r2SCAN+U run on bastnäsite (cerium fluorocarbonate) finished: local magnetic moment on Ce = 0.95 Bohr magnetons
r2SCAN+rVV10 run on C6H16Cl4N2Pb (P21/c) finished: bulk modulus = 17 GPa
r2SCAN run on Ca4PS2Br (P2/m) finished: E_hull = 45 meV atom⁻¹, crystal binding energy relative to isolated atoms = 4.46 eV/atom, mass density = 2.82 g/cm³
HSE06 run on C20H8Br2O2 (P21/c) finished: calculated energy gap = 1.83 eV
r2SCAN+rVV10 run on P-43m Cu3TaS4 (100) grown on P42/nmc ZrO2 (001) finished: minimum interfacial distance = 1.88 Å
r2SCAN+rVV10 run on LaGaTe2 (P21/m), at 300 K finished: Λ_median of heat-carrying phonons = 33 nm, median phonon group velocity (heat-carrying modes) = 2.1 km/s, thermal-conductivity-weighted median phonon lifetime = 15 ps
r2SCAN run on YScGeSe (R3m) finished: plasma energy ħω_p = 2.21 eV, Fermi velocity v_F (rms) = 5.65 ×10⁵ m/s, interconnect figure of merit ρλ = 58.4 ×10⁻¹⁶ Ω m², smallest intraband plasma frequency = 2.04 eV, Drude plasma energy (maximum over directions) = 2.29 eV, ρλ product along the best axis = 55.0 ×10⁻¹⁶ Ω m²
r2SCAN run on AlZn2Ti (P4/mmm, tetragonal) finished: mean atoms-in-molecules (AIM) charge on Ti = 1.11 e, mean atoms-in-molecules (AIM) charge on Zn = -0.66 e, mean atoms-in-molecules (AIM) charge on Al = 0.21 e
HSE06@PBE run on SnHfO4 (Pmn21, orthorhombic), +1% uniaxial strain along [001] finished: calculated energy gap = 4.10 eV
r2SCAN run on Zn3Au13 (P4mm, tetragonal) finished: color coordinate L* = 87, CIELAB a* = 11, CIELAB yellow-blue coordinate b* = 21, chroma in the CIE L*a*b* colour space = 23
r2SCAN run on Y6C2NTe3 (C2/m, monoclinic) finished: distance between the nearest yttrium and carbon atoms = 2.56 Å, distance between the nearest yttrium and nitrogen atoms = 2.56 Å, distance between the nearest yttrium and tellurium atoms = 3.09 Å
WC run on TaZnAl2 (I-4m2) finished: average DOS within approximately ±0.2 eV of the Fermi level = 0.348 states/eV per atom, mean carrier speed at the Fermi energy = 5.439 10⁵ m/s
r2SCAN run on TaO2Br (Im-3) finished: G = 19 GPa, modulus of elasticity = 52 GPa
r2SCAN with HSE06 band edges run on Hf3Y4O12 (P-1, triclinic), point defect Zr(Y), site 2i at 0.11 0.13 0.4, in the growth that favours it most (remark: further charges may be stable) finished: formation energy (E_F = E_g/2) = -1.09 eV
r2SCAN with hybrid band edges run on Al0.6La0.4O1.5/4H-SiC interface (remark: a learned potential made the glass) finished: hole tunneling barrier = 2.179 eV
r2SCAN run on Ba2BN2Cl (R-3m, rhombohedral) finished: electron band mass = 0.46 m_e
r2SCAN run on Bi2MoO6 (I-42m) finished: mean atoms-in-molecules (AIM) charge on Bi = 2.03 e, mean atoms-in-molecules (AIM) charge on Mo = 2.72 e, mean atoms-in-molecules (AIM) charge on O = -1.13 e
r2SCAN run on CaYbH2Cl2 (P4mm) finished: average atomic basin volume of calcium from Bader analysis = 12.9 Å3, average atomic basin volume of ytterbium from Bader analysis = 15.6 Å3, average atomic basin volume of hydrogen from Bader analysis = 9.4 Å3, average atomic basin volume of chlorine from Bader analysis = 25.6 Å3
r2SCAN run on Rh4Sr3Sb4 (I-43m, cubic) finished: average atomic basin volume of strontium from Bader analysis = 20.2 Å3, average atomic basin volume of rhodium from Bader analysis = 22.0 Å3, average atomic basin volume of antimony from Bader analysis = 29.7 Å3
r2SCAN run on Y2Zn7Ga (P-4m2) (remark: metallic, and in good metals electrons carry most of the heat) finished: B/G ratio = 2.14, longitudinal acoustic velocity = 4.61 km/s, transverse wave speed c_T = 2.47 km/s, average sound velocity = 2.76 km/s, θ_Debye = 315 K, κ_min = 0.78 W m⁻¹ K⁻¹
AM05 run on ScI3, Ti substituting for Sc in a sheet, 1 in 8 finished: EA = 4.52 eV
PBEsol + SOC run on ScAu3 (Pmmn) finished: SC transition temperature (mu star = 0.10) = 0.00 K, SC transition temperature (mu star = 0.16) = 0.00 K
r2SCAN+U run on V2SbP3O12 (C2/c, monoclinic) finished: E_hull = 59 meV atom⁻¹, mass density = 3.64 g/cm³, E_form (SOC) = -2.362 eV/atom
r2SCAN+rVV10 run on TaMn2Se6 (C2/m, monoclinic) finished: G = 21.9 GPa, modulus of elasticity = 54.5 GPa, Poisson's ratio = 0.25, mass density = 6.43 g/cm³, K = 30.8 GPa, A_U = 2.5